Simulation summary

* PoSe₂ (space group P-3m1): HSE06+D3 computed band gap 0.6 eV
* Ti8AlC4 (space group I4/m), (310) surface: r2SCAN workfunction 3.7 eV
* La-Ag-In compound LaAg₈In₃ (space group P3m1): r2SCAN interband ε2 at 0.5 eV 145, interband ε2 at 0.75 eV 102, interband ε2 at 1 eV 67, interband ε2 at 1.25 eV 55, interband ε2 at 1.5 eV 36, interband ε2 at 2 eV 17
* Na₅AgCl₆ (sodium silver chloride) (space group C2/m): r2SCAN electric field gradient (EFG) Vzz at silver nuclei -0.096 ×10²¹ V/m², ηQ(Ag) 0.23
* MgAgAs-type PtTiGe: PET-MAD-S 1.6 (machine-learned potential) volume per atom 18 Å³ per atom
* Ag-Au compound Ag₄Au₅ (space group I4/mmm): r2SCAN unscreened Drude plasma energy 7.44 eV, smallest principal Drude plasma energy ħω_p 7.36 eV, plasmonic FOM (−Re ε/Im ε) at 633 nm 6.3, solar absorptance αs (opaque) 17 %, luminous transmittance T_lum for a 10 nm thin film 63 %, bandwidth of hyperbolic dispersion 0.00 eV
* ThPtAl₄Ge₂ (thorium platinum aluminum germanide) (space group R-3m): r2SCAN aluminum 3p occupation number per atom 2.0, normalized first moment of the occupied Al 3p projected density of states about EF -4.31 eV, germanium 4s occupation number per atom 1.2, normalized first moment of the occupied Ge 4s projected density of states about EF -9.27 eV, germanium 4p occupation number per atom 3.1, normalized first moment of the occupied Ge 4p projected density of states about EF -3.34 eV
* La4FeSb2S10 (space group Pbcm), on the r2SCAN structure: r²SCANh computed band gap 1.5 eV [expt.: La4FeSb2S10 (phase not stated): optical gap = 1.0 eV]
* Hf6Zr3N (space group Cmc21): r2SCAN hafnium 5d density of states at the Fermi energy per eV per hafnium atom 0.60, zirconium 4d density of states at the Fermi energy per eV per zirconium atom 0.64, nitrogen 2p density of states at the Fermi energy per eV per nitrogen atom 0.043
* Zn₄B₆O₁₃ (space group I-43m), electron self-trapping: r2SCAN (remark: no self-trapped carrier was found) stabilisation energy of the self-trapped state 0.00 eV
* GdIBr (space group P6₃mc): r²SCAN+rVV10 (remark: the magnetic order is undecided) max. atomic moment 7.35 μ_B, μ_0M_s 0.94 T, FM stabilisation energy against the most favourable competing order 0.0 meV per magnetic atom
* MnInF₃ (manganese indium fluoride) (space group Ama2): r²SCAN+U electron effective mass for density of states calculations 0.95 m_e, electron effective density of states (Nc) at 300 K 2.3e+19 cm⁻³, energy distance to the next-lowest conduction band with the same spin orientation 0.58 eV, mh* 1.8 m_e, m*_DOS,h 2.7 m_e, hole effective density of states (Nv) at 300 K 1.1e+20 cm⁻³